First-principles data

According to PBEsol, Bi2 Se4 Sn1 in I-4m2, no. 119 has a cell volume (Z = 2) of 398.7 Å³.
At the PBEsol level, zinc-blende GaSb in F-43m, no. 216 shows a volume of the conventional unit cell of 227.9 Å³ and a number of formula units Z of 4.